crystal, symmetry, case, theory, remark, result
Pt3Au2, "P-3m1, No. 164", +1% equibiaxial strain in (11-20), PET-OMAD-S (machine-learned potential), -, cell volume per atom 15.9 Å³ per atom
TiNb2P, "Cmcm, No. 63", -, DFT (r2SCAN), -, Im ε_inter at ħω = 3 eV 19; Im ε_inter at ħω = 5 eV 10
Mo2PtRh, "I4/mmm, No. 139", -, DFT (PBEsol), -, lowest optical phonon frequency at Γ (imaginary shown as negative) 126.7 cm⁻¹; phonon contribution to the basal-plane electrical resistivity at 300 K 12.43 μΩ·cm; phonon-limited resistivity along the c axis at 300 K 16.94 μΩ·cm; electron-phonon mass enhancement parameter λ 0.551; electronic MFP λe (T = 300 K) 7.102 nm
MAX-phase V2GaN, -, -, DFT (PBEsol), -, D_calc 6.77 g/cm³; decomposition energy (negative if stable) -24 meV per atom; D(EF) 0.74 per eV per atom
Sc8GeP3Te4, R-3m, -, DFT (r2SCAN), -, electronic density of states at the Fermi level N(EF) 0.40 per eV per atom
Y2Ga2Te, R-3m, -, PBEsol + spin-orbit coupling, -, total e–ph coupling constant 0.17; relative contribution of the three lowest phonon branches to λ 20 %; superconducting critical temperature Tc 0.00 K; superconducting critical temperature Tc (anisotropic calculation) 0.00 K; electronic heat capacity coefficient renormalised by electron-phonon coupling 2.8 mJ/(K² mol of formula units); N(EF) for both spins 0.21 per eV per atom
ordered Ba0.8Sr0.2Zn, "P4/mmm, No. 123", -, DFT (r2SCAN), -, Sr–Zn nearest-neighbor distance 3.39 Å; Ba–Zn nearest-neighbor distance 3.51 Å
Cr4Al, "I4/m, No. 87", -, hybrid DFT (HSE06), -, elastic constant C33 458.2 GPa; elastic constant C44 146.0 GPa; νH 0.251; aggregate compressional wave velocity VP 8.050 km s⁻¹; transverse acoustic velocity vT in polycrystalline form 4.638 km s⁻¹; Debye temperature from elastic wave velocities 676.8 K
K3CeTh2Se6, "C2/m, No. 12", -, r2SCAN+rVV10, -, net magnetic moment μ 0.00 μ_B/atom
Hf5Ga6, Cmmm, -, DFT (r2SCAN), -, σ_abs/V for a small spherical nanoparticle in water at λ = 400–700 nm 14 μm²/μm³; σ_abs/V for a small spherical nanoparticle in water at λ = 700–1350 nm 6.0 μm²/μm³
RbAgPuSe2S, "P21/m, No. 11", -, r2SCAN+rVV10, -, electric field gradient (EFG) Vzz at rubidium nuclei -1.31 ×10²¹ V/m²; (Vxx − Vyy)/Vzz at the Rb site 0.50; magnitude of CQ(Rb) 4.23 MHz; maximum rubidium nuclear quadrupole resonance (NQR) frequency 2.20 MHz; electric field gradient (EFG) Vzz at silver nuclei 0.61 ×10²¹ V/m²; (Vxx − Vyy)/Vzz at the Ag site 0.37
La3YSe6, "Pnnm, No. 58", -, r2SCAN+rVV10, -, calculated minimum vertical gap between the valence and conduction bands 0.76 eV
TaVO5, Pnma, -, DFT (r2SCAN), -, self-trapping energy EST for electrons 0.19 eV; depth of the electron polaron state below the conduction band minimum 1.07 eV
BaMn(SeO4)2, "R-3, No. 148", absolute temperature 600 K, r2SCAN+U, -, cubic-to-harmonic force ratio in percent at classical thermal displacements 22; 4ph percentage of the scattering rate of heat-carrying modes 21; off-diagonal contribution to lattice thermal conductivity in percent 39
CmPtAs, "P-6m2, No. 187", -, DFT (r2SCAN), -, Cm magnetic moment 6.90 Bohr magnetons; local magnetic moment on As -0.04 Bohr magnetons
ScNb2O6, "P42/mnm, No. 136", -, r2SCAN+rVV10, -, ΔEf -3.18 eV/atom
Y2ZrIn, "P4/mmm, No. 123", -, DFT (r2SCAN), -, unscreened Drude plasma frequency ħω_p 2.26 eV; lowest principal unscreened plasma frequency 2.03 eV; energy of the lowest plasmon mode 13.27 eV; localized surface plasmon resonance quality factor −ε1/ε2 at 633 nm 0.24; αs (opaque sample) 44 %; visible transmittance T_vis at a film thickness of 10 nm 29 %
amorphous Ge25In13Se62, -, -, r2SCAN+rVV10, a learned potential made the glass, ⟨Z*⟩ of Ge 2.43 e; ⟨Z*⟩ of In 3.02 e; ⟨Z*⟩ of Se -1.63 e
BiRhF6, R-3, "Ru substituting for Rh, 1 in 4", hybrid DFT (HSE06), doubtful: it relaxed to a cell whose proportions differ from the given one's by over 8%, substitution energy -0.11 eV
CdSiAsP, "I212121, No. 24", Al_{Si} defect, hybrid DFT (HSE06), -, (-/0) charge transition level above the VBM 0.03 eV; (-/0) charge transition level below the CBM 1.82 eV
Ba2Bi2O5, "P21/c, No. 14", conduction electrons, HSE06 + spin-orbit coupling, -, thermoelectric power at 900 K and a carrier density of 1e+18 cm⁻³ -578 μV/K; thermoelectric power at 900 K and a carrier density of 1e+19 cm⁻³ -381 μV/K; thermoelectric power at 900 K and a carrier density of 1e+20 cm⁻³ -194 μV/K; thermoelectric power at 900 K and a carrier density of 1e+21 cm⁻³ -55 μV/K
Fe2P2O7, "C2/m, No. 12", -0.5% uniaxial strain parallel to [010], PBEsol+DMFT, -, max. long-lived d moment (PM state) 3.875 Bohr magnetons; highest instantaneous on-site magnetic moment of the d electrons 3.892 Bohr magnetons
Sr2Rh2Zn3, "C2/m, No. 12", -, DFT (r2SCAN), -, total e–ph coupling constant 0.33; relative contribution of the three lowest phonon branches to λ 26 %; superconducting critical temperature Tc 0.00 K; superconducting critical temperature Tc (anisotropic calculation) 0.00 K; electronic heat capacity coefficient renormalised by electron-phonon coupling 9.3 mJ/(K² mol of formula units); N(EF) for both spins 0.42 per eV per atom
SixIr1−xC (x = 0.633), "F-43m, No. 216", chemically disordered alloy, DFT (r2SCAN), -, mixing energy 250.6 meV per atom; alloy interaction parameter 2.158 eV per shared site; D_calc 7.48 g/cm³; (V − V_Vegard)/V_Vegard 1.4 %